Crystal, Symmetry, System, Functional, Result
magnesium indium aluminum telluride (MgInAlTe₄), I-4, In-site Sn, r²SCAN+rVV10 with HSE06 band edges, "zero-phonon line energy E_ZPL for capture of a hole by the defect with charge 0 1.23 eV; d_FC (hole capture, initial charge state 0) 0.27 eV; average phonon energy for hole capture in charge state 0 20 meV; Huang–Rhys factor (lower bound) for hole capture in the 0 charge state 14.0; classical activation energy for non-radiative capture of a hole by the defect with charge 0 0.83 eV; luminescence peak if a centre of charge 0 captures a hole radiatively 0.96 eV"
cesium rubidium potassium hydride (Cs₃RbK₂H₆), C2/m, -, r²SCAN+rVV10, mean net atomic charge of Cs from Bader analysis 0.75 e; mean net atomic charge of Rb from Bader analysis 0.77 e; mean net atomic charge of K from Bader analysis 0.79 e; mean net atomic charge of H from Bader analysis -0.77 e
post-perovskite MgO₃Si, -, [010]–[100] shear strain: +2.25%, hybrid DFT (HSE06), lowest Γ-point phonon frequency excluding acoustic modes (imaginary reported as negative) 199.2 cm^-1
Ca₄Bi₁.₄₆₇Sb₀.₅₃₃O, I4/mmm, substitutionally disordered alloy, r²SCAN+rVV10, ΔE_mix 0.4 meV/atom; Ω (regular solution model) 0.007 eV per shared site; theoretical density 5.02 g cm⁻³; volume in excess of the Vegard's law prediction 0.0 %
intermetallic Fe₅Co₃, Im-3m, -, DFT (r2SCAN), magnetic moment 2.38 μ_B/atom
intermetallic Ag₂Au₉Sn, P4/mmm, -, DFT (r2SCAN), interband ε_2 averaged over 800–2500 nm 33
intermetallic Sr₃Cu₂In₇, R-3m, -, DFT (r2SCAN), L* (CIELAB colour) 84; CIE 1976 a* coordinate 0.00; b* value 3; chroma in the CIE L*a*b* colour space 3
intermetallic MoFe₂Pt, I-4m2, -, DFT (r2SCAN), μ_0M 0.83 T; spin polarization P at the Fermi energy -23 %